## Br (solid)
Measured results
heat of fusion: 0.0548 eV/atom

## F (solid)
Measured results
heat of fusion: 0.0027 eV/atom